NdSe(100)/Na₂O(110) junction | r²SCAN+rVV10 | smallest cross-interface atomic separation 2.17 angstrom | interface dipole potential 1.09 eV
Ca₂GaVO₆ (P2₁/c) | r2SCAN | energy separation ΔE to the next valence band 0.00 eV
Co6Ni5Zn (P4/mmm) | PBEsol | modulus of elasticity in shear 106 GPa | Young's modulus (Y) 275 GPa
C4H6N8O4 (Fdd2) | r²SCAN+rVV10 | nitrogen 2p occupation number per atom 3.2 | DOS-weighted average of E − E_VBM over occupied N 2p states -4.79 eV
C₄H₅N₃S (P1̄) | r²SCAN+rVV10 | hole effective mass at 6° from [111̄] 3.6 m_e | hole effective mass at 18° from [11̄1] 5.6 m_e | hole effective mass at 6° from [011] 11 m_e
NaPuO(PO4) (C2/c) | r2SCAN | electron effective mass along c 1.7 m_e
SnSi4Ge2C (Cm), -4.5% biaxial strain in the (001) plane | PBEsol (remark: doubtful) | lowest optical phonon frequency at Γ (imaginary shown as negative) 48.38 1/cm
Ti₄MoCu₃ (P4/mmm) | MACE-MPA-0 (machine-learned potential) | lowest optical phonon frequency at Γ (imaginary shown as negative) 78.35 1/cm
LiCo2TeO6 (P1) | r²SCAN+U shifted to the HSE06 gap | calculated absorption threshold measured from the band-gap energy 0.42 eV | absorption threshold for vertical transitions at α = 10 μm⁻¹ 2.32 eV | optical absorption coefficient for vertical transitions at a wavelength of 589 nm 0.00 per μm | η_max of an ideal 0.5 μm thick solar cell (direct transitions only) 13.6 %
RbF·H2O (Pnma), holes | r²SCAN + spin-orbit coupling (remark: The holes are so heavy that they may hop rather than move in bands, which the calculation assumes) | Seebeck coefficient (1e+18 cm⁻³ doping, 900 K) 883 μV/K | Seebeck coefficient (1e+19 cm⁻³ doping, 900 K) 685 μV/K | Seebeck coefficient (1e+20 cm⁻³ doping, 900 K) 486 μV/K | Seebeck coefficient (1e+21 cm⁻³ doping, 900 K) 287 μV/K
Ca₂MgSi₂O₇ (P4̄2₁m) | r2SCAN | principal component of the electric field gradient at the calcium site -2.91 ×10²¹ V/m² | Ca-site field-gradient asymmetry parameter 0.42 | absolute value of the nuclear quadrupole coupling constant of calcium 2.87 MHz | max. NQR freq. (Ca) 0.604 MHz | principal component of the electric field gradient at the magnesium site 0.46 ×10²¹ V/m² | Mg-site field-gradient asymmetry parameter 0.00
Fe6Al2B (Fm-3m) | r2SCAN | net spin moment 1.6 μ_B/atom
BaIr₂RhGa₄ (R3̄m) | vdW-DF-C09 | electronic density of states near the Fermi level (within about 0.4 eV) 0.433 states/eV per atom
HgZnSe₂ (Pmn2₁), p-type conduction | r²SCAN + spin-orbit coupling (remark: The undoped crystal's own electrons and holes change the coefficient by 10 μV/K or more up to 10¹⁹ per cm³ at 600 K and up to 10¹⁹ at 900 K, and the second set's often at heavier doping and lower temperature too. Those values, of which some even have their sign reversed, hang on the gap, and on giving electrons and holes the same relaxation time. r2SCAN usually makes a gap too narrow) | Seebeck coefficient (1e+19 cm⁻³ doping, 600 K) 371 μV/K | Seebeck coefficient (1e+20 cm⁻³ doping, 600 K) 199 μV/K | Seebeck coefficient (1e+21 cm⁻³ doping, 600 K) 72 μV/K
NdTe(100)/cubic CdSe(110) junction | r²SCAN+rVV10 (remark: this method failed a lab check: work of separation) | work of separation 0.73 J m⁻²
gillespite-type CaCrSi₄O₁₀ | r²SCAN+U | modulus of elasticity in shear 37.8 GPa | Young's modulus (Y) 102 GPa | lateral contraction ratio ν 0.34 | theoretical density 2.93 g cm⁻³ | bulk modulus under hydrostatic loading 101 GPa | universal anisotropy factor A_U 2.2
YCu4As2 (P42/mnm), (100) surface, 3.7 Å film | rMS-RPBEl | work function 4.0 eV
C₁₂H₉BrO (Cc) | r²SCAN+rVV10 | effective mass of electrons 2.20 m_e
TiSn₃O₈ (Immm), absolute temperature 600 K | r2SCAN | lattice thermal conductivity along the a axis 12 W/m·K | lattice thermal conductivity along the b axis 9.1 W/m·K | phonon thermal conductivity parallel to c 8.0 W/m·K
(101̄4)-oriented MoRuP₂ surface (P6₃/mmc) | r2SCAN | γ_surf 1.5 J m⁻²
RhSn contact to CdZnTe₂(110) | r2SCAN | specific interface energy γ_i 1.01 J m⁻²
Fe₁₃Si₃ (Pm3̄m) | r²SCAN + spin-orbit coupling | spin magnetization 1.99 T
YMgInS4 (Imma), Zn on In's site | r²SCAN with HSE06 band edges | trap level E_t − E_v (0/+) 0.38 eV | donor ionization energy (0/+) 1.34 eV | acceptor ionization energy (-/0) 0.55 eV | trap depth E_c − E_t (-/0) 1.17 eV
Sc3Ni8Cu (R3m) | r2SCAN | unscreened Drude plasma frequency ħω_p 3.31 eV | position of the lowest plasmon resonance 10.07 eV | plasmonic quality factor −ε_1/ε_2 at 633 nm 0.51 | fraction of incident sunlight absorbed by an opaque specimen 36 % | visible light transmittance of a 10 nm film 24 % | spectral extent of optical hyperbolicity 0.00 eV